First-principles data

Calculations on amorphous Al73Mg27 oxide with r²SCAN+rVV10 (remark: a learned potential made the glass) yield a high-frequency dielectric constant ε_∞ of 2.75 and a relative permittivity ε_r (static) of 8.12.
With r2SCAN, we obtain for B1 F4 Ga1 in No. 62 a volume per atom of 14.0 Å³/atom.
With r2SCAN, we obtain for keithconnite (Pd20Te7) a 4d-projected electron count per Pd site in the occupied bands of 9.4, a palladium 4d band centre (filled states only, Fermi level at zero) of -2.80 eV, a 5s-projected electron count per Te site in the occupied bands of 1.7, a tellurium 5s band centre (filled states only, Fermi level at zero) of -12.70 eV, a 5p-projected electron count per Te site in the occupied bands of 3.9 and a tellurium 5p band centre (filled states only, Fermi level at zero) of -5.18 eV.
Calculations on Ge16 Hf1 S48 Si15 in No. 1 with r²SCAN+D4 yield a magnetic moment of 0.00 μ_B/atom.
With r²SCAN+rVV10, we obtain for Ag1 Bi2 Pt1 in No. 164 a bulk modulus B of 86 GPa.
With r2SCAN, we obtain for the (20-1) face of B1 C1 Dy2 in No. 12 a surface energy σ of 0.76 J m-2.
Calculations on Co1 Mg2 Zn3 in No. 166 (+2.4% [11-20]/[1-100] shear strain) with r²SCAN+rVV10 yield a DOS within ~0.2 eV of E_F of 0.477 states/eV per atom, a total energy per atom referenced to zero strain of 1.592 meV/atom and a τ_shear of 1.422 GPa.
With HSE06, we obtain for the (110) face of Bi2 Mg1 Sn1 in No. 122 (14.2-Å-thick slab) a surface ionisation energy of 4.67 eV.
With r²SCAN with HSE06 band edges, we obtain for a dysprosium vacancy defect in Cl1 Dy1 Mo1 O4 in No. 12 (growth conditions giving the lowest defect formation energy) a defect formation energy ΔH_D,q (q = +1, E_F = E_V) of 5.51 eV, a defect formation energy ΔH_D,q (q = 0, E_F = E_V) of 6.63 eV, a defect formation energy ΔH_D,q (q = -1, E_F = E_V) of 6.70 eV, a defect formation energy ΔH_D,q (q = -2, E_F = E_V) of 8.58 eV and a defect formation energy ΔH_D,q (q = -3, E_F = E_V) of 10.85 eV.
With B3LYP, we obtain for B1 F1 Mg2 O3 in No. 167 a calculated direct gap E_g,dir of 6.745 eV, a Voigt–Reuss–Hill shear modulus of 21.76 GPa, an E_VRH of 59.76 GPa, a stiffness matrix element C11 of 164.5 GPa, a stiffness matrix element C12 of 64.86 GPa and a stiffness matrix element C13 of 51.12 GPa.
With r2SCAN, we obtain for Yb2CdPb in Fm-3m an absorptive part of the interband relative permittivity at 0.5 eV of 52, an absorptive part of the interband relative permittivity at 0.75 eV of 46, an absorptive part of the interband relative permittivity at 1 eV of 40, an absorptive part of the interband relative permittivity at 1.25 eV of 32, an absorptive part of the interband relative permittivity at 1.5 eV of 35 and an absorptive part of the interband relative permittivity at 2 eV of 17.
With r2SCAN, we obtain for B2 Mn1 Mo2 in No. 127 a modulus of the manganese nuclear quadrupole coupling e²Qq/h of 17.8 MHz, a highest pure quadrupole resonance frequency of manganese of 5.15 MHz, a zz component of the B electric-field-gradient tensor in its principal axis system of -0.21 ×10²¹ V/m², a η of the EFG at B of 0.22, a modulus of the boron nuclear quadrupole coupling e²Qq/h of 0.201 MHz and a highest pure quadrupole resonance frequency of boron of 0.101 MHz.